Calculations on Li3PaSn2Se6 in C2/m, monoclinic with r2SCAN shifted to the HSE06 gap yield a static index of refraction (electronic only) of 2.89, an electronic dielectric constant of 8.36, a n(589 nm) of 3.41, a double refraction at long wavelengths of 0.308, a refractive-index anisotropy at 589 nm of 0.590 and a photon energy at which the direct absorption coefficient reaches 1 μm⁻¹ of 2.02 eV.
With G0W0+BSE, we obtain for CsPbGeO3F in P-6m2, hexagonal a ground-state direct-exciton binding energy of 1.306 eV, an excitation energy of the lowest-lying bright excitonic state of 3.785 eV and an index of refraction at 589 nm (excitons included) of 2.019.